* AcPd2Ge2 [C2/c, no. 15]: PBEsol unit cell volume (Z = 4) 415.0 Å³
* CaPdGe3 [P2/m, no. 10]: r2SCAN volume of the unit cell 201.5 Å³, number of atoms in the cell 10
* Cu5Ge [C2/m, no. 12]: BEEF-vdW unit cell volume (12 atoms) 154.4 Å³
* chalcopyrite AIS: HSEsol cell volume V 381.6 Å³, number of formula units Z 4